DFT results

[r2SCAN meta-GGA] trigonal LiIrTl2H6 (P-3m1, trigonal): main component Vzz of the EFG tensor at H = 1.14 ×10²¹ V/m², ηQ(H) = 0.09, H quadrupolar coupling magnitude = 0.079 MHz, frequency of the uppermost H NQR line = 0.061 MHz
[r²SCAN+rVV10] trigonal NaAgCdS2 (P3m1, trigonal): calculated minimum direct band gap = 0.35 eV
[r²SCAN+U] Fe-langasite Sr3Fe3NbSi2O14: incompressibility = 96 GPa
[PBEsol+D3] SeO2 (P21) (remark: doubtful: it relaxed to a cell whose proportions differ from the given one's by over 8%): ΔEf = -0.49 eV per atom; vs experimental value: SeO2 (P42/mbc): formation enthalpy = -230.1 kJ/mol (298 K)
[PBEsol+D3] monoclinic Rb2Li2Cd2Se3S (C2, monoclinic) (remark: doubtful: it includes the strain energy of another functional's geometry): ΔEf = -1.08 eV per atom
[r²SCAN+rVV10] I41/amd YSi2(001)/P42/nmc ZrO2(001): smallest cross-interface atomic separation = 1.77 Å, interface dipole barrier = 0.314 eV
[MACE-MPA-0 (machine-learned potential)] cubic Au2Sb (Fm-3m, cubic): ΔEf = 0.03 eV per atom
[the learned potential PET-MAD, at its own relaxed structure and not DFT's] orthorhombic CaInAsO5 (P212121, orthorhombic): equilibrium volume predicted by a machine-learned interatomic potential = 13.76 Å³/atom, ML-potential energy of formation for structures optimised with the same potential = -2.081 eV per atom, formation energy with respect to competing phases, with relaxations and energies from the same ML interatomic potential = 61 meV per atom
[r²SCAN+rVV10] monoclinic C17H17N3Zn (C2/c, monoclinic): hole mass 5° off the bc-plane normal = 32 m₀
[r²SCAN+rVV10] tetragonal K2Ag2TiS4 (P42/mcm, tetragonal): in-plane (ab) hole effective mass = 0.53 m₀, hole effective mass along [001] = 1.7 m₀
[r2SCAN meta-GGA] CrMn3As4 (P2/m): calculated band gap = 0.00 eV
[SevenNet-0 (machine-learned potential)] rhombohedral ScInCO (R-3m, rhombohedral): ΔEf = -1.06 eV per atom
[r2SCAN meta-GGA] orthorhombic LaNiRu (Imma, orthorhombic): orbital-resolved DOS at EF for La 5d (eV⁻¹ per La atom) = 0.34, orbital-resolved DOS at EF for La 4f (eV⁻¹ per La atom) = 0.058, orbital-resolved DOS at EF for Ni 3d (eV⁻¹ per Ni atom) = 0.64, orbital-resolved DOS at EF for Ru 4d (eV⁻¹ per Ru atom) = 0.85
[r²SCAN shifted to the HSE06 gap] triclinic Li6Pd2O7 (P-1, triclinic): calculated absorption onset relative to the band gap = 0.18 eV, direct absorption onset at α = 10 μm⁻¹ = 2.74 eV, α at 589 nm (direct transitions only) = 0.00 per μm, ideal solar cell efficiency η (thickness L = 0.5 μm, direct absorption) = 9.3 %
[r2SCAN meta-GGA] monoclinic YScSi2O7 (C2, monoclinic), T = 600 K: size of cubic forces relative to harmonic forces in per cent for classical thermal motion = 18, percentage contribution of four-phonon processes to the scattering of heat-carrying phonons = 14, coherences' conductivity κC as a percentage of total lattice thermal conductivity = 16
[r²SCAN+rVV10] Cr(110) on TiO2-ended BaTiO3(001) (cubic perovskite structure): equilibrium interface separation deq = 1.63 Å